barium zinc tantalum oxide Ba<sub>2</sub>ZnTaO<sub>6</sub> (Fm-3m, cubic) | r2SCAN | cell volume V 544.0 Å³ | number of formula units Z 4
Y9Sc2InN12 (C2/m) | PBE | unit cell volume 675.2 Å³ | number of formula units Z 2